Computed values

We ran r2SCAN+rVV10 with HSE06 band edges on C_O in O'-form P2O5 (Wyckoff position 8d at (0.13, 0.0, 0.29)) and found that its unpaired electron number in the q = +2 state is 0.00, its unpaired electron number in the q = +1 state is 1, its unpaired electron number in the q = 0 state is 0.00, its unpaired electron number in the q = -1 state is 1 and its unpaired electron number in the q = -2 state is 0.00.
We ran r2SCAN with HSE06 band edges on Al on Be's site in K2Na4Be2O5 in P42/mnm and found that its unpaired electron number in the q = +1 state is 0.00 and its unpaired electron number in the q = 0 state is 1.